Simulation summary

## amorphous Si49C40H11 at 2.428 g/cm³
r2SCAN+rVV10 results
remark: a learned potential made the glass
S_vib at T = 300 K: 1.31 k_B per atom
ZPVE: 109 meV atom⁻¹

## Ba3SrMg (Pm-3m)
r²SCAN results
convex hull distance ΔE_hull: 85 meV atom⁻¹
E_coh: 1.89 eV/atom
total DOS at the Fermi energy: 0.94 per eV per atom
bare linear specific-heat coefficient γb: 11.10 mJ/(mol K²)
mass density: 3.24 g/cm3

## CaPdCuGa (R3m)
r²SCAN results
convex hull distance ΔE_hull: 66 meV atom⁻¹
E_coh: 3.74 eV/atom
total DOS at the Fermi energy: 0.45 per eV per atom
bare linear specific-heat coefficient γb: 4.24 mJ/(mol K²)
mass density: 5.87 g/cm3

## tetragonal Fe₂CoAl₄ (I4/mmm)
PBEsol+DMFT results
electronic heat capacity coefficient: 7.833 mJ/(mol K²)

## rhombohedral Tl₂AgI₃ (R3̄)
r2SCAN+rVV10 results
lattice vibrational entropy at 50 K: 112.2 J/(mol K)
lattice vibrational entropy at 100 K: 202.8 J/(mol K)
lattice vibrational entropy at 200 K: 302.4 J/(mol K)
lattice vibrational entropy at 298 K: 361.8 J/(mol K)
lattice vibrational entropy at 600 K: 466.2 J/(mol K)
lattice vibrational entropy at 1000 K: 542.4 J/(mol K)

## orthorhombic Sn₃SbF₉ (Pbcm)
r²SCAN results
Cv(50 K): 104 J/(mol K)
Cv(100 K): 185 J/(mol K)
Cv(200 K): 263 J/(mol K)
Cv(298 K): 291 J/(mol K)
Cv(600 K): 315 J/(mol K)
Cv(1000 K): 321 J/(mol K)

## Rb2Ni(SO4)2·6H2O (P21/c)
r2SCAN+U results
lattice vibrational entropy at 50 K: 62 J/(mol K)
lattice vibrational entropy at 100 K: 167 J/(mol K)
lattice vibrational entropy at 200 K: 347 J/(mol K)
lattice vibrational entropy at 298 K: 496 J/(mol K)
lattice vibrational entropy at 600 K: 834 J/(mol K)
lattice vibrational entropy at 1000 K: 1141 J/(mol K)

## orthorhombic Ca₃In₂Ga₃ (Cmcm)
r²SCAN results
convex hull distance ΔE_hull: 42 meV atom⁻¹
E_coh: 3.00 eV/atom
total DOS at the Fermi energy: 0.25 per eV per atom
bare linear specific-heat coefficient γb: 4.72 mJ/(mol K²)
mass density: 4.72 g/cm3

## cubic Sc₄Fe₃Ru (Im3̄m)
PBEsol+DMFT results
electronic heat capacity coefficient: 53.240 mJ/(mol K²)

## monoclinic Pd₂Pt₃Zn₂ (C2/m)
r²SCAN results
convex hull distance ΔE_hull: 49 meV atom⁻¹
E_coh: 4.39 eV/atom
total DOS at the Fermi energy: 0.51 per eV per atom
bare linear specific-heat coefficient γb: 8.40 mJ/(mol K²)
mass density: 15.13 g/cm3
formation enthalpy with spin-orbit coupling: -0.351 eV/atom

## cubic TiIrAl₃ (Pm3̄m)
r²SCAN results
convex hull distance ΔE_hull: 82 meV atom⁻¹
E_coh: 5.22 eV/atom
total DOS at the Fermi energy: 0.51 per eV per atom
bare linear specific-heat coefficient γb: 6.00 mJ/(mol K²)
mass density: 6.94 g/cm3
formation enthalpy with spin-orbit coupling: -0.700 eV/atom

## cubic Cs₃YF₆ (Ia3̄)
r2SCAN+rVV10, harmonic, at constant volume results
lattice specific heat at 298 K in the harmonic approximation (r2SCAN): 231 J/(mol K)

## orthorhombic Y₂Sn₅ (Pmmn)
r²SCAN results
convex hull distance ΔE_hull: 0.0 meV atom⁻¹
E_coh: 4.06 eV/atom
total DOS at the Fermi energy: 0.37 per eV per atom
bare linear specific-heat coefficient γb: 6.16 mJ/(mol K²)
mass density: 6.89 g/cm3
formation enthalpy with spin-orbit coupling: -0.549 eV/atom

## rhombohedral Pd₃PtGa₄ (R3)
r²SCAN results
convex hull distance ΔE_hull: 0.0 meV atom⁻¹
E_coh: 4.34 eV/atom
total DOS at the Fermi energy: 0.24 per eV per atom
bare linear specific-heat coefficient γb: 4.56 mJ/(mol K²)
mass density: 11.14 g/cm3
formation enthalpy with spin-orbit coupling: -0.664 eV/atom

## cubic Sc₁₂Ni₆Pd (Im3̄)
r²SCAN results
convex hull distance ΔE_hull: 50 meV atom⁻¹
E_coh: 4.59 eV/atom
total DOS at the Fermi energy: 0.90 per eV per atom
bare linear specific-heat coefficient γb: 40.5 mJ/(mol K²)
mass density: 4.66 g/cm3

## orthorhombic Ti₂SnGeO₈ (Cmmm)
GGA-PBEsol results
direction-averaged optical dielectric constant: 5.880
average linear CTE at 300 K: 6.121 ppm/K
heat-capacity-weighted average of the mode Grüneisen parameters at 300 K: 1.336
constant-pressure heat capacity (Cp) at 300 K: 222.7 J/(mol K)
entropy at 298.15 K: 193.6 J/(mol K)

## half-Heusler HfRhBi
r²SCAN results
lattice vibrational entropy at 50 K: 13.5 J/(mol K)
lattice vibrational entropy at 100 K: 42.9 J/(mol K)
lattice vibrational entropy at 200 K: 86.7 J/(mol K)
lattice vibrational entropy at 298 K: 114.9 J/(mol K)
lattice vibrational entropy at 600 K: 165.9 J/(mol K)
lattice vibrational entropy at 1000 K: 204.0 J/(mol K)

## Mo2CoB2 (Immm)
r²SCAN results
Cv(50 K): 7.5 J/(mol K)
Cv(100 K): 37.0 J/(mol K)
Cv(200 K): 76.0 J/(mol K)
Cv(298 K): 96.0 J/(mol K)
Cv(600 K): 116.0 J/(mol K)
Cv(1000 K): 121.5 J/(mol K)

## Fe5SbAs3 (Imm2)
PBEsol+DMFT results
electronic heat capacity coefficient: 91.26 mJ/(mol K²)

## rhombohedral Sc₄MgRh₂Zn (R3̄m)
r²SCAN results
convex hull distance ΔE_hull: 57 meV atom⁻¹
E_coh: 4.37 eV/atom
total DOS at the Fermi energy: 0.63 per eV per atom
bare linear specific-heat coefficient γb: 11.76 mJ/(mol K²)
mass density: 5.43 g/cm3

## PdAgAu6 (Amm2)
r²SCAN results
convex hull distance ΔE_hull: 11 meV atom⁻¹
E_coh: 3.51 eV/atom
total DOS at the Fermi energy: 0.31 per eV per atom
bare linear specific-heat coefficient γb: 5.84 mJ/(mol K²)
mass density: 16.89 g/cm3
formation enthalpy with spin-orbit coupling: -0.068 eV/atom

## orthorhombic Co₅Ge (Cmmm)
PBEsol+DMFT results
electronic heat capacity coefficient: 57.132 mJ/(mol K²)

## tetragonal SrPtAuSn₂ (P4/nmm)
r²SCAN results
convex hull distance ΔE_hull: 0.0 meV atom⁻¹
E_coh: 4.23 eV/atom
total DOS at the Fermi energy: 0.39 per eV per atom
bare linear specific-heat coefficient γb: 4.60 mJ/(mol K²)
mass density: 9.92 g/cm3
formation enthalpy with spin-orbit coupling: -0.738 eV/atom

## Chevrel phase HoMo₆S₈
r²SCAN results
convex hull distance ΔE_hull: 0.0 meV atom⁻¹
total DOS at the Fermi energy: 0.37 per eV per atom
bare linear specific-heat coefficient γb: 13.1 mJ/(mol K²)
mass density: 6.10 g/cm3